| compound | symmetry | method | result |
|---|---|---|---|
| Pm-3m YMg(100) on I4/mcm CuAl2(101) | - | r2SCAN+rVV10 | work of separation W_sep 2.57 J m-2; minimum interfacial distance 2.67 angstrom; work function difference (YMg minus CuAl2) -1.65 eV |
| Ba2GeO4 | Pnma | r2SCAN meta-GGA | Ba RMS displacement per axis at 298 K 0.115 angstrom; Ge RMS displacement per axis at 298 K 0.087 angstrom; O RMS displacement per axis at 298 K 0.116 angstrom |